Computed values

Na2UO2Se2 (#12) | r²SCAN | electron density of states mass 26 m_e | effective density of conduction states at 300 K 3.3e+21 per cm³ | distance to the next conduction band 0.01 eV | hole mass 2.2 m_e | hole density of states mass 5.5 m_e | effective density of valence states at 300 K 3.2e+20 per cm³
GaNb3O9 (#26) | r²SCAN | electron density of states mass 2.9 m_e | effective density of conduction states at 300 K 1.3e+20 per cm³ | distance to the next conduction band 0.00 eV | hole mass 2.6 m_e | hole density of states mass 5.2 m_e | effective density of valence states at 300 K 3e+20 per cm³
BiCoO3 (#62) | r2SCAN+U | electron density of states mass 9.6 m_e | effective density of conduction states at 300 K 7.5e+20 per cm³ | distance to the next conduction band of its spin 0.00 eV | hole mass 1.5 m_e | hole density of states mass 2.7 m_e | effective density of valence states at 300 K 1.1e+20 per cm³
SiH2S (Pmmn) | r2SCAN+rVV10 | electron density of states mass 1.2 m_e | effective density of conduction states at 300 K 3.4e+19 per cm³ | distance to the next conduction band 0.00 eV | hole mass 2.6 m_e | hole density of states mass 2.9 m_e | effective density of valence states at 300 K 1.2e+20 per cm³
Rb2PbCd2Se4 (C2/m) | r2SCAN+rVV10 | electron density of states mass 0.63 m_e | effective density of conduction states at 300 K 1.3e+19 per cm³ | distance to the next conduction band 0.54 eV | hole mass 1.0 m_e | hole density of states mass 3.0 m_e | effective density of valence states at 300 K 1.3e+20 per cm³
Er3SiO4(SeO3)2F (#52) | r²SCAN | electron density of states mass 8.5 m_e | effective density of conduction states at 300 K 6.3e+20 per cm³ | distance to the next conduction band 0.00 eV | hole mass 6.1 m_e | hole density of states mass 6.6 m_e | effective density of valence states at 300 K 4.3e+20 per cm³
K3AuI2 (#71) | r2SCAN+rVV10 | electron density of states mass 5.7 m_e | effective density of conduction states at 300 K 3.4e+20 per cm³ | distance to the next conduction band 0.73 eV | hole mass 7.3 m_e | hole density of states mass 10 m_e | effective density of valence states at 300 K 8.3e+20 per cm³
NaLiBa2Br6 (#14) | r2SCAN+rVV10 | electron density of states mass 0.34 m_e | effective density of conduction states at 300 K 5e+18 per cm³ | distance to the next conduction band 0.27 eV | hole mass 2.2 m_e | hole density of states mass 2.2 m_e | effective density of valence states at 300 K 8.4e+19 per cm³
C8H10O4 (#2) | r2SCAN+rVV10 | electron density of states mass 3.8 m_e | effective density of conduction states at 300 K 1.9e+20 per cm³ | distance to the next conduction band 2.36 eV | hole mass 2.0 m_e | hole density of states mass 2.9 m_e | effective density of valence states at 300 K 1.2e+20 per cm³
Rb2VCl5F (#107) | r2SCAN+U+rVV10 | electron density of states mass 6.0 m_e | effective density of conduction states at 300 K 3.7e+20 per cm³ | distance to the next conduction band of its spin 0.01 eV | hole mass 13 m_e | hole density of states mass 8.6 m_e | effective density of valence states at 300 K 6.3e+20 per cm³
Na2BaCaCl6 (R3) | r2SCAN+rVV10 | electron density of states mass 0.46 m_e | effective density of conduction states at 300 K 8e+18 per cm³ | distance to the next conduction band 0.84 eV | hole mass 8.9 m_e | hole density of states mass 10 m_e | effective density of valence states at 300 K 8.2e+20 per cm³
K2U3O8(TeO3)2 (#2) | r²SCAN | electron density of states mass 24 m_e | effective density of conduction states at 300 K 2.9e+21 per cm³ | distance to the next conduction band 0.00 eV | hole mass 4.2 m_e | hole density of states mass 3.7 m_e | effective density of valence states at 300 K 1.8e+20 per cm³
Na3Y3(BO3)4 (#186) | r²SCAN | electron density of states mass 0.79 m_e | effective density of conduction states at 300 K 1.8e+19 per cm³ | distance to the next conduction band 1.66 eV | hole mass 2.2 m_e | hole density of states mass 2.2 m_e | effective density of valence states at 300 K 8.2e+19 per cm³
Ra3USe7 (#44) | r2SCAN+rVV10 | electron density of states mass 1.8 m_e | effective density of conduction states at 300 K 6e+19 per cm³ | distance to the next conduction band of its spin 0.01 eV | hole mass 4.0 m_e | hole density of states mass 4.7 m_e | effective density of valence states at 300 K 2.5e+20 per cm³
RbTlNpF6 (#163) | r²SCAN | electron density of states mass 33 m_e | effective density of conduction states at 300 K 4.8e+21 per cm³ | distance to the next conduction band of its spin 0.00 eV | hole density of states mass 24 m_e | effective density of valence states at 300 K 2.9e+21 per cm³ | distance to the next valence band of its spin 0.00 eV
ZnGa2Po4 (#111) | r2SCAN+rVV10 | electron density of states mass 0.044 m_e | effective density of conduction states at 300 K 2.3e+17 per cm³ | distance to the next conduction band 0.41 eV | hole mass 0.51 m_e | hole density of states mass 1.9 m_e | effective density of valence states at 300 K 6.7e+19 per cm³